MACE-MPA-0 (machine-learned potential) run on MoSi2-type Ti2Zn (I4/mmm) (remark: doubtful: it relaxed to a cell whose proportions differ from the given one's by over 8%) finished: volume of the unit cell (6 atoms) = 97.00 Å³
B3PW91 run on SrCu2SiTe4 (I222, No. 23) finished: volume of the unit cell = 478.5 Å³, number of formula units Z = 2
r2SCAN run on Sc2CrZr3N6 (P2/m, No. 10) finished: volume of the unit cell = 136.1 Å³, number of atoms in the cell = 12
r2SCAN run on CuSc2TaN4 (Cm) finished: volume of the unit cell (Z = 2) = 183.8 Å³
EAM (force field) run on Mo5Al (C2/m) finished: volume of the unit cell = 190.5 Å³, number of atoms in the cell = 12, volume per atom = 15.88 Å³
HSE06 run on Pt10InGa5 (P2/m) finished: volume of the unit cell = 244.0 Å³, number of formula units Z = 1
HISS run on Ni2Al3 (I4/mmm) finished: volume of the unit cell (10 atoms) = 123.6 Å³
SCAN run on KScZr2O6 (Amm2, No. 38) finished: volume of the unit cell (Z = 2) = 280.7 Å³
r2SCAN run on Y2Al3Si4 (Cmce, No. 64) finished: volume of the unit cell (Z = 4) = 654.8 Å³
GFN1-xTB (tight binding) run on TaSi4C5 (P3m1) finished: volume of the unit cell (10 atoms) = 117.9 Å³
PET-MAD-S 1.6 (machine-learned potential) run on NbSbS (Immm, No. 71) finished: volume of the unit cell = 243.8 Å³, number of formula units Z = 4
r2SCAN run on SiGe2N4 (I-42d, No. 122) finished: volume of the unit cell (28 atoms) = 298.6 Å³, volume per atom = 10.66 Å³
r²SCAN+rVV10 run on Rb2AgNbSe4 (Fddd, No. 70) finished: volume of the unit cell = 2022 Å³, number of formula units Z = 8
r²SCAN+rVV10 run on α-GaO(OH) (Pnma) finished: volume of the unit cell = 129.8 Å³, number of atoms in the cell = 16
r²SCAN+rVV10 run on MnNiSb2 (P-3m1) finished: volume of the unit cell (Z = 1) = 75.88 Å³, volume per atom = 18.97 Å³
r2SCAN run on RhCu4Al5 (C2/m) finished: volume of the unit cell (20 atoms) = 278.1 Å³, volume per atom = 13.91 Å³